Calculated properties

MgCuNiAl (space group F-43m, cubic), with the lattice vectors of MgPtNiAl; PBEsol+DMFT; electronic heat capacity coefficient γ: 3.828 mJ/(mol K²)
YNiCuSn (space group F-43m); r2SCAN meta-GGA; energy above hull: 122 meV/atom; cohesive energy: 4.39 eV/atom; states at Fermi level: 0.39 per eV per atom; unenhanced Sommerfeld coefficient: 3.68 mJ/(mol K²); density: 7.94 g/cm³; formation energy with spin-orbit coupling: -0.409 eV/atom